Calculated properties

rhombohedral Ge4 N8 Si1 Sn1 [R3m, no. 160] by DFT-LDA → volume of the conventional unit cell (hexagonal axes) 415.4 Å³, number of formula units Z 3